DFT results

When BeCdGe2As4 (space group I-4) (-2% uniaxial strain along [001]) is calculated with PET-OMat-S (machine-learned potential), the lowest optical phonon at the zone centre (negative if imaginary) is 64.93 cm⁻¹.
When BaPd3Ge (space group Imma, #74) is calculated with r2SCAN, the nearest neighbours (Pd–Ge) is 2.49 Å and the nearest neighbours (Ba–Pd) is 3.17 Å.
When CsRbCa2Bi2 (space group P4mm, #99) is calculated with r2SCAN+rVV10 shifted to the HSE06 gap, the refractive index at 589 nm (across c) is 3.22 and the refractive index at 589 nm (along c) is 3.38.
When N_O in YB3O6 (space group Ibam, #72) (on the crystallographic 16k site with (x, y, z) = (0.15, 0.4, 0.15)) is calculated with r2SCAN with HSE06 band edges, the transition level above valence band (0/-1) is 2.83 eV and the transition level below conduction band (0/-1) is 4.10 eV.